Simulation summary

Formula, Symmetry, Theory, Result, measured
orthorhombic La5Ge2Bi2, Cmce, r²SCAN+rVV10, shear elastic modulus 15.6 GPa; Young's modulus 42.2 GPa; Poisson ratio (ν) 0.36; mass density 7.23 g/cm^3; incompressibility K 48.5 GPa; A_U 17, -
C20H24N6NiO4, P-1, r²SCAN+rVV10, shear elastic modulus 4.8 GPa; Young's modulus 12.9 GPa; Poisson ratio (ν) 0.35; mass density 1.60 g/cm^3; incompressibility K 13.3 GPa; A_U 5.4, -
hexagonal SrBeSi, P63/mmc, r²SCAN, shear elastic modulus 50 GPa; Young's modulus 117 GPa, -
triclinic La3CoSn, P-1, r²SCAN, shear elastic modulus 18.1 GPa; Young's modulus 47.8 GPa; Poisson ratio (ν) 0.32; mass density 6.82 g/cm^3; incompressibility K 42.0 GPa; A_U 0.71, -
cubic PtP3, Im-3, r²SCAN, shear elastic modulus 76 GPa; Young's modulus 194 GPa, -
V6SiC4, Cmcm, r²SCAN, shear elastic modulus 153 GPa; Young's modulus 382 GPa; Poisson ratio (ν) 0.25; mass density 5.67 g/cm^3; incompressibility K 253 GPa; A_U 0.23, -
hexagonal Zr4GaC2Bi, P-6m2, r²SCAN, shear elastic modulus 80.8 GPa; Young's modulus 201 GPa; Poisson ratio (ν) 0.24; mass density 7.75 g/cm^3; incompressibility K 130 GPa; A_U 0.01, -
tetragonal ordered Mg0.8Zn0.2O, I4/m, r²SCAN, shear elastic modulus 120 GPa; Young's modulus 293 GPa, -
rhombohedral YHfP2, R-3m, r²SCAN, shear elastic modulus 79.0 GPa; Young's modulus 194 GPa; Poisson ratio (ν) 0.23; mass density 6.82 g/cm^3; incompressibility K 119 GPa; A_U 0.73, -
hexagonal Tm2Ni12P7, P-6, r²SCAN, shear elastic modulus 78.2 GPa; Young's modulus 206 GPa; Poisson ratio (ν) 0.32; mass density 8.27 g/cm^3; incompressibility K 190 GPa; A_U 0.02, -
Mn3Cr3O8, C2/m, r²SCAN+U, shear elastic modulus 61.0 GPa; Young's modulus 164 GPa; Poisson ratio (ν) 0.35; mass density 4.90 g/cm^3; incompressibility K 180 GPa; A_U 0.65, -
hexagonal LaMg15, P-6m2, r²SCAN, shear elastic modulus 12.2 GPa; Young's modulus 32.9 GPa; Poisson ratio (ν) 0.35; mass density 2.17 g/cm^3; incompressibility K 36.5 GPa, -
Sr2ZnSi, P21/m, r²SCAN, shear elastic modulus 24.6 GPa; Young's modulus 59.8 GPa; Poisson ratio (ν) 0.22; mass density 3.78 g/cm^3; incompressibility K 34.3 GPa; A_U 0.46, -
ScMo3B8, P6/mmm, r²SCAN, shear elastic modulus 192 GPa; Young's modulus 471 GPa, -
triclinic CuCd2(PO4)2, P-1, r²SCAN+U, shear elastic modulus 30 GPa; Young's modulus 80 GPa, -
hexagonal Hf5CuSn3, P63/mcm, r²SCAN+rVV10, shear elastic modulus 72 GPa; Young's modulus 183 GPa, -
ReC2O2I2, R-3, r²SCAN+rVV10, shear elastic modulus 5.9 GPa; Young's modulus 14.8 GPa; Poisson ratio (ν) 0.26; mass density 4.96 g/cm^3; incompressibility K 9.9 GPa; A_U 1.0, -
orthorhombic HoPd2Si, Pnma, r²SCAN, shear elastic modulus 53.7 GPa; Young's modulus 143 GPa; Poisson ratio (ν) 0.33; mass density 9.75 g/cm^3; incompressibility K 139 GPa; A_U 0.17, -
tetragonal La5Ga2Si, I4/mcm, r²SCAN, shear elastic modulus 20.5 GPa; Young's modulus 53.9 GPa; Poisson ratio (ν) 0.31; mass density 6.12 g/cm^3; incompressibility K 47.5 GPa; A_U 2.0, -
tetragonal WMn2Ni9, P4/mmm, r²SCAN, shear elastic modulus 106 GPa; Young's modulus 272 GPa; Poisson ratio (ν) 0.28; mass density 10 g/cm^3; incompressibility K 208 GPa; A_U 0.78, -
orthorhombic Ba2Ir5B4, Fmmm, r²SCAN, shear elastic modulus 99.5 GPa; Young's modulus 252 GPa; Poisson ratio (ν) 0.27; mass density 12.7 g/cm^3; incompressibility K 177 GPa; A_U 0.22, -
tetragonal Pd2AgZn, P4/mmm, r²SCAN, shear elastic modulus 47.1 GPa; Young's modulus 127 GPa; Poisson ratio (ν) 0.35; mass density 10.7 g/cm^3; incompressibility K 145 GPa; A_U 2.2, -
monoclinic LaNb3O9, P21/m, r²SCAN, shear elastic modulus 78.3 GPa; Young's modulus 196 GPa; Poisson ratio (ν) 0.25; mass density 5.46 g/cm^3; incompressibility K 132 GPa; A_U 0.69, -
BaMg2AgGa, I4mm, r²SCAN, shear elastic modulus 14.3 GPa; Young's modulus 38.4 GPa; Poisson ratio (ν) 0.34; mass density 4.60 g/cm^3; incompressibility K 39.1 GPa; A_U 1.7, -
tetragonal ScNb2Ga4, I4/mmm, r²SCAN, shear elastic modulus 76.8 GPa; Young's modulus 192 GPa; Poisson ratio (ν) 0.25; mass density 7.00 g/cm^3; incompressibility K 130 GPa; A_U 0.48, -
La3(BO3)S3, P-1, r²SCAN, shear elastic modulus 39.8 GPa; Young's modulus 104 GPa; Poisson ratio (ν) 0.30; mass density 4.94 g/cm^3; incompressibility K 85.4 GPa; A_U 0.17, -
trigonal ordered Cs1.5K0.5TlH3, P-3m1, r²SCAN+rVV10, shear elastic modulus 11.5 GPa; Young's modulus 27.7 GPa; Poisson ratio (ν) 0.20; mass density 4.80 g/cm^3; incompressibility K 15.4 GPa; A_U 0.02, -
trigonal MnS2O6F2, P-3, r²SCAN+U+rVV10, shear elastic modulus 13.6 GPa; Young's modulus 33.4 GPa; Poisson ratio (ν) 0.22; mass density 2.79 g/cm^3; incompressibility K 20.1 GPa; A_U 1.4, "MnS2O6F2 (phase not stated): density = 2.64 g/cm³ (powder, 296 K, displacement in CCl4)"
Ni3In4, C2/m, r²SCAN, shear elastic modulus 33.6 GPa; Young's modulus 89.6 GPa; Poisson ratio (ν) 0.33; mass density 8.43 g/cm^3; incompressibility K 87.8 GPa; A_U 1.1, -
ThSn2O6, Pca21, r²SCAN, shear elastic modulus 86 GPa; Young's modulus 223 GPa, -
hexagonal Zr3RhAl3Si2, P-62m, r²SCAN, shear elastic modulus 72.8 GPa; Young's modulus 187 GPa; Poisson ratio (ν) 0.29; mass density 5.64 g/cm^3; incompressibility K 146 GPa; A_U 0.42, -
orthorhombic Zn2InNS2, Imm2, r²SCAN+rVV10, shear elastic modulus 39 GPa; Young's modulus 104 GPa, -